Computed values

- InGaAsP in No. 160: r2SCAN+rVV10 shifted to the HSE06 gap refractive index in the long-wavelength limit 3.23, high-frequency dielectric constant 10.4, optical constant n at 589 nm 3.67, birefringence Δn at long wavelengths 0.010, birefringence at 589 nm 0.022, absorption threshold for vertical transitions at α = 1 μm⁻¹ 0.81 eV
- C8H16N2NiS2 in No. 15: r2SCAN+rVV10 shifted to the HSE06 gap refractive index in the long-wavelength limit 1.80, high-frequency dielectric constant 3.23, optical constant n at 589 nm 1.83, birefringence Δn at long wavelengths 0.128, birefringence at 589 nm 0.143, Abbe no. 34
- CsRb2AlS3 in No. 12: r2SCAN+rVV10 shifted to the HSE06 gap refractive index in the long-wavelength limit 1.88, high-frequency dielectric constant 3.53, optical constant n at 589 nm 1.93, birefringence Δn at long wavelengths 0.040, birefringence at 589 nm 0.048, Abbe no. 23
- AgMnIO6 in No. 149: r2SCAN shifted to the HSE06 gap refractive index in the long-wavelength limit 2.34, high-frequency dielectric constant 5.47, optical constant n at 589 nm 2.62, birefringence Δn at long wavelengths 0.136, birefringence at 589 nm 0.167, absorption threshold for vertical transitions at α = 1 μm⁻¹ 2.40 eV
- RbNa2ZrF8 in No. 10: r2SCAN shifted to the HSE06 gap refractive index in the long-wavelength limit 1.41, high-frequency dielectric constant 2.00, optical constant n at 589 nm 1.43, birefringence Δn at long wavelengths 0.115, birefringence at 589 nm 0.134, Abbe no. 45
- rock-salt BaSe in No. 225: r2SCAN+rVV10 shifted to the HSE06 gap refractive index in the long-wavelength limit 2.19, high-frequency dielectric constant 4.78, optical constant n at 589 nm 2.31, Abbe no. 11, absorption threshold for vertical transitions at α = 1 μm⁻¹ 3.04 eV, calculated absorption onset relative to the band gap 0.23 eV [lab value: refractive index 2.268 (B1, at 589 nm), electronic permittivity 4.9 (rock-salt)]
- GdSc3(BO3)4 in No. 155: r2SCAN shifted to the HSE06 gap refractive index in the long-wavelength limit 1.74, high-frequency dielectric constant 3.02, optical constant n at 589 nm 1.75, birefringence Δn at long wavelengths 0.053, birefringence at 589 nm 0.055, Abbe no. 71
- LaAuOS in P21: r2SCAN shifted to the HSE06 gap refractive index in the long-wavelength limit 2.25, high-frequency dielectric constant 5.06, optical constant n at 589 nm 2.36, birefringence Δn at long wavelengths 0.105, birefringence at 589 nm 0.109, Abbe no. 15
- FrTa(AsO4)2 in C2/m: r2SCAN shifted to the HSE06 gap refractive index in the long-wavelength limit 1.72, high-frequency dielectric constant 2.96, optical constant n at 589 nm 1.75, birefringence Δn at long wavelengths 0.031, birefringence at 589 nm 0.032, Abbe no. 38
- Mn3Sb4(N2H4)2(OH)2S8 in P-1: r2SCAN+rVV10 shifted to the HSE06 gap refractive index in the long-wavelength limit 2.49, high-frequency dielectric constant 6.19, optical constant n at 589 nm 2.69, birefringence Δn at long wavelengths 0.249, birefringence at 589 nm 0.337, absorption threshold for vertical transitions at α = 1 μm⁻¹ 2.52 eV
- Fe3O2(PO4)2 in P21/c: r2SCAN+U shifted to the HSE06 gap refractive index in the long-wavelength limit 2.16, high-frequency dielectric constant 4.65, optical constant n at 589 nm 2.79, birefringence Δn at long wavelengths 0.243, birefringence at 589 nm 0.804, absorption threshold for vertical transitions at α = 1 μm⁻¹ 2.11 eV
- K3Sc3ZrS8 in No. 166: r2SCAN shifted to the HSE06 gap refractive index in the long-wavelength limit 2.31, high-frequency dielectric constant 5.35, optical constant n at 589 nm 2.49, birefringence Δn at long wavelengths 0.206, birefringence at 589 nm 0.299, absorption threshold for vertical transitions at α = 1 μm⁻¹ 2.70 eV
- LiFePuO6 in No. 102: r2SCAN shifted to the HSE06 gap refractive index in the long-wavelength limit 2.63, high-frequency dielectric constant 6.90, optical constant n at 589 nm 2.99, birefringence Δn at long wavelengths 0.188, birefringence at 589 nm 0.074, absorption threshold for vertical transitions at α = 1 μm⁻¹ 2.49 eV
- Ba2CaSeO6 in Fm-3m: r2SCAN shifted to the HSE06 gap refractive index in the long-wavelength limit 1.92, high-frequency dielectric constant 3.69, optical constant n at 589 nm 1.95, Abbe no. 47, absorption threshold for vertical transitions at α = 1 μm⁻¹ 4.94 eV, calculated absorption onset relative to the band gap 0.68 eV
- Ho3Cu3Sb4 in No. 220: r2SCAN shifted to the HSE06 gap (remark: 4f levels left out) refractive index in the long-wavelength limit 4.60, high-frequency dielectric constant 21.1, optical constant n at 589 nm 5.12, absorption threshold for vertical transitions at α = 1 μm⁻¹ 0.85 eV, calculated absorption onset relative to the band gap 0.22 eV, absorption threshold for vertical transitions at α = 10 μm⁻¹ 1.43 eV
- C3H5N3O4S in No. 2: r2SCAN+rVV10 shifted to the HSE06 gap refractive index in the long-wavelength limit 1.67, high-frequency dielectric constant 2.80, optical constant n at 589 nm 1.70, birefringence Δn at long wavelengths 0.319, birefringence at 589 nm 0.341, Abbe no. 45
- CsKCuAs in No. 11: r2SCAN+rVV10 shifted to the HSE06 gap refractive index in the long-wavelength limit 2.52, high-frequency dielectric constant 6.34, optical constant n at 589 nm 3.17, birefringence Δn at long wavelengths 0.287, birefringence at 589 nm 1.243, absorption threshold for vertical transitions at α = 1 μm⁻¹ 1.98 eV
- NdYCu2O4 in No. 164: r2SCAN shifted to the HSE06 gap refractive index in the long-wavelength limit 2.06, high-frequency dielectric constant 4.24, optical constant n at 589 nm 2.15, birefringence Δn at long wavelengths 0.133, birefringence at 589 nm 0.171, Abbe no. 16
- C11H14N4O5 in No. 2: r2SCAN+rVV10 shifted to the HSE06 gap refractive index in the long-wavelength limit 1.74, high-frequency dielectric constant 3.04, optical constant n at 589 nm 1.79, birefringence Δn at long wavelengths 0.240, birefringence at 589 nm 0.274, Abbe no. 23
- AlCrWO6 in No. 163: r2SCAN+U shifted to the HSE06 gap refractive index in the long-wavelength limit 2.27, high-frequency dielectric constant 5.14, optical constant n at 589 nm 2.36, birefringence Δn at long wavelengths 0.048, birefringence at 589 nm 0.037, Abbe no. 17
- InHfTaO6 in No. 163: r2SCAN shifted to the HSE06 gap refractive index in the long-wavelength limit 2.07, high-frequency dielectric constant 4.27, optical constant n at 589 nm 2.11, birefringence Δn at long wavelengths 0.129, birefringence at 589 nm 0.136, Abbe no. 35
- Cs2Se5 in No. 12: r2SCAN+rVV10 shifted to the HSE06 gap refractive index in the long-wavelength limit 2.79, high-frequency dielectric constant 7.77, optical constant n at 589 nm 3.74, birefringence Δn at long wavelengths 0.728, birefringence at 589 nm 1.370, absorption threshold for vertical transitions at α = 1 μm⁻¹ 1.68 eV
- Rb5LiO2Se in No. 123: r2SCAN+rVV10 shifted to the HSE06 gap refractive index in the long-wavelength limit 1.75, high-frequency dielectric constant 3.05, optical constant n at 589 nm 1.85, birefringence Δn at long wavelengths 0.015, birefringence at 589 nm 0.032, absorption threshold for vertical transitions at α = 1 μm⁻¹ 2.39 eV
- RhIrBr6 in No. 5: r2SCAN+rVV10 shifted to the HSE06 gap refractive index in the long-wavelength limit 2.45, high-frequency dielectric constant 6.00, optical constant n at 589 nm 2.71, birefringence Δn at long wavelengths 0.194, birefringence at 589 nm 0.274, absorption threshold for vertical transitions at α = 1 μm⁻¹ 2.46 eV
- langbeinite K2Mg2(SO4)3: r2SCAN shifted to the HSE06 gap refractive index in the long-wavelength limit 1.56, high-frequency dielectric constant 2.44, optical constant n at 589 nm 1.57, Abbe no. 90, absorption threshold for vertical transitions at α = 1 μm⁻¹ 9.14 eV, calculated absorption onset relative to the band gap 1.45 eV [lab value: refractive index 1.537 (langbeinite, at 535 nm)]
- Zn4FeSe5 in No. 160: r2SCAN shifted to the HSE06 gap refractive index in the long-wavelength limit 2.34, high-frequency dielectric constant 5.49, optical constant n at 589 nm 2.46, birefringence Δn at long wavelengths 0.038, birefringence at 589 nm 0.068, absorption threshold for vertical transitions at α = 1 μm⁻¹ 2.69 eV
- Ga2TeSeS in Cc: r2SCAN+rVV10 shifted to the HSE06 gap refractive index in the long-wavelength limit 2.87, high-frequency dielectric constant 8.24, optical constant n at 589 nm 3.23, birefringence Δn at long wavelengths 0.212, birefringence at 589 nm 0.302, absorption threshold for vertical transitions at α = 1 μm⁻¹ 1.22 eV
- CsAlP2Se6S in C2: r2SCAN+rVV10 shifted to the HSE06 gap refractive index in the long-wavelength limit 2.40, high-frequency dielectric constant 5.78, optical constant n at 589 nm 2.60, birefringence Δn at long wavelengths 0.193, birefringence at 589 nm 0.291, absorption threshold for vertical transitions at α = 1 μm⁻¹ 2.71 eV
- C14H28N2O4 in No. 2: r2SCAN+rVV10 shifted to the HSE06 gap refractive index in the long-wavelength limit 1.67, high-frequency dielectric constant 2.78, optical constant n at 589 nm 1.71, birefringence Δn at long wavelengths 0.329, birefringence at 589 nm 0.416, Abbe no. 17
- KCuThSeS2 in No. 63: r2SCAN+rVV10 shifted to the HSE06 gap refractive index in the long-wavelength limit 2.34, high-frequency dielectric constant 5.48, optical constant n at 589 nm 2.48, birefringence Δn at long wavelengths 0.252, birefringence at 589 nm 0.321, Abbe no. 12
- LiCl3 in No. 11: r2SCAN+rVV10 shifted to the HSE06 gap refractive index in the long-wavelength limit 1.76, high-frequency dielectric constant 3.11, optical constant n at 589 nm 1.81, birefringence Δn at long wavelengths 0.424, birefringence at 589 nm 0.481, Abbe no. 22
- MgSe in No. 160: r2SCAN+rVV10 shifted to the HSE06 gap refractive index in the long-wavelength limit 2.09, high-frequency dielectric constant 4.36, optical constant n at 589 nm 2.17, birefringence Δn at long wavelengths 0.011, birefringence at 589 nm 0.014, Abbe no. 19 [lab value: MgSe (rock salt, Fm-3m): refractive index 2.44 (at 589 nm); MgSe (rock-salt, Fm-3m): electronic permittivity 5.95]